Simulation summary

r2SCAN run on monoclinic Ti7Ni2Sb8 in Cm, #8 finished: unit cell volume = 702.4 Å³, number of formula units Z = 2, volume per atom = 20.66 Å³
r2SCAN run on TiSnSe4 in Imma finished: unit cell volume (24 atoms) = 606.9 Å³
LDA run on monoclinic MnVAs2Br2 in Pm, #6 (remark: doubtful) finished: unit cell volume (6 atoms) = 109.8 Å³
MACE-MPA-0 (machine-learned potential) run on rhombohedral Co2PtCu4 in R3m, #160 finished: unit cell volume (hexagonal axes, Z = 3) = 261.9 Å³, volume per atom = 12.47 Å³